[r2SCAN] monoclinic Nb2Ca2O7, at 300 K: wavenumber below which vibrational modes carry 50% of the heat current = 58 cm^-1, wavenumber below which vibrational modes carry 90% of the heat current = 206 cm^-1
[r²SCAN+rVV10] trigonal CeNaRbCl6 [P-31c]: calculated Eg (direct) = 1.97 eV
[r2SCAN] monoclinic Sn2S3Se [C2], Sb_S (site 2 of 2), 1 in 18: ΔE_sub = 1.4 eV
[r²SCAN+rVV10] cubic AuBa4Se3 [Pm-3m]: mean net atomic charge of Ba from Bader analysis = 1.39 e, mean net atomic charge of Au from Bader analysis = -1.23 e, mean net atomic charge of Se from Bader analysis = -1.44 e